Computed values

We ran r2SCAN+rVV10 on Cs4HgSb2 [R-3m] and found that its electron effective mass is 0.31 m_e.
When Na2PmYTe4 [P2/m] is calculated with r2SCAN+rVV10, the electron effective mass is 0.48 m_e.
We ran HSE06+D3(BJ) on InGa3Te4I4 [P1] and found that its electron effective mass is 0.39 m_e.
We ran MN12-SX on Rb3AsS4 (rubidium tetrathioarsenate) [I-43m] and found that its electron effective mass is 0.41 m_e.